Computed values

When hexagonal Ag₂Ca (P6/mmm) is calculated with r²SCAN, the E_above_hull is 31 meV per atom, the cohesive energy per atom is 2.86 eV atom⁻¹, the DOS(EF) is 0.35 per eV per atom, the band-structure Sommerfeld coefficient γ_band is 2.46 mJ/(mol K²) and the density is 6.07 g/cm³.
We ran r²SCAN on ThCu2Ge2 (I4/mmm) and found that its E_above_hull is 0.0 meV per atom, its cohesive energy per atom is 4.81 eV atom⁻¹, its DOS(EF) is 0.31 per eV per atom, its band-structure Sommerfeld coefficient γ_band is 3.65 mJ/(mol K²), its density is 9.55 g/cm³ and its ΔHf (incl. SOC) is -0.514 eV atom⁻¹.
When hexagonal AuDyGe (P6₃mc) is calculated with r²SCAN (remark: 4f levels left out), the E_above_hull is 0.0 meV per atom, the DOS(EF) is 0.12 per eV per atom, the band-structure Sommerfeld coefficient γ_band is 0.81 mJ/(mol K²), the density is 11.55 g/cm³ and the ΔHf (incl. SOC) is -0.929 eV atom⁻¹.
We ran r²SCAN on orthorhombic Mg₃SrSi₃ (Cmcm) and found that its E_above_hull is 4 meV per atom, its cohesive energy per atom is 3.31 eV atom⁻¹, its DOS(EF) is 0.15 per eV per atom, its band-structure Sommerfeld coefficient γ_band is 2.38 mJ/(mol K²) and its density is 2.64 g/cm³.
We ran r²SCAN on NbMnGa2 (P4/mmm) and found that its E_above_hull is 11 meV per atom, its cohesive energy per atom is 4.15 eV atom⁻¹, its DOS(EF) is 0.29 per eV per atom, its band-structure Sommerfeld coefficient γ_band is 2.72 mJ/(mol K²) and its density is 7.76 g/cm³.
When HfZnSi (Pnma) is calculated with r²SCAN, the E_above_hull is 67 meV per atom, the cohesive energy per atom is 4.67 eV atom⁻¹, the DOS(EF) is 0.15 per eV per atom, the band-structure Sommerfeld coefficient γ_band is 1.05 mJ/(mol K²), the density is 9.50 g/cm³ and the ΔHf (incl. SOC) is -0.506 eV atom⁻¹.
We ran r²SCAN on orthorhombic Sn₇Y₂La (Cmmm) and found that its E_above_hull is 33 meV per atom, its cohesive energy per atom is 4.07 eV atom⁻¹, its DOS(EF) is 0.38 per eV per atom, its band-structure Sommerfeld coefficient γ_band is 8.9 mJ/(mol K²), its density is 7.08 g/cm³ and its ΔHf (incl. SOC) is -0.576 eV atom⁻¹.
We ran r²SCAN on orthorhombic Zn₆La₅Ba (Cmmm) and found that its E_above_hull is 41 meV per atom, its cohesive energy per atom is 2.82 eV atom⁻¹, its DOS(EF) is 0.88 per eV per atom, its band-structure Sommerfeld coefficient γ_band is 25.0 mJ/(mol K²) and its density is 6.19 g/cm³.
We ran r²SCAN on monoclinic GaCoSc₄ (C2/c) and found that its E_above_hull is 82 meV per atom, its cohesive energy per atom is 4.26 eV atom⁻¹, its DOS(EF) is 0.77 per eV per atom, its band-structure Sommerfeld coefficient γ_band is 10.92 mJ/(mol K²) and its density is 4.18 g/cm³.
When hexagonal Co₄DyB (P6/mmm) is calculated with r²SCAN, the E_above_hull is 47 meV per atom, the DOS(EF) is 0.56 per eV per atom, the band-structure Sommerfeld coefficient γ_band is 7.92 mJ/(mol K²), the density is 9.27 g/cm³ and the net moment of the non-4f electrons is 4.46 μB per formula unit.
We ran r2SCAN+U+rVV10 on trigonal NiAg₂Rb₃Cl₉ (P3̄m1) and found that its E_above_hull is 32 meV per atom, its DOS(EF) is 0.25 per eV per atom, its band-structure Sommerfeld coefficient γ_band is 8.8 mJ/(mol K²) and its density is 3.81 g/cm³.
When monoclinic Y₆P₂NS₃ (C2/m) is calculated with r²SCAN, the E_above_hull is 55 meV per atom, the cohesive energy per atom is 5.84 eV atom⁻¹, the DOS(EF) is 0.30 per eV per atom, the band-structure Sommerfeld coefficient γ_band is 8.5 mJ/(mol K²) and the density is 4.71 g/cm³.